DFT results

1. Cs2Pb2Cl5Br in #38: PET-OMat-S (machine-learned potential) cell volume V 756.1 Å³, number of formula units Z 2
2. Sr3LaAg2Zn2 in #8: DFT (r2SCAN) cell volume V (Z = 2) 487.1 Å³